hexagonal Ni₇Ge (nickel germanide) in #187 | DFT-PBEsol | magnetic moment per atom: 0.30 μB per atom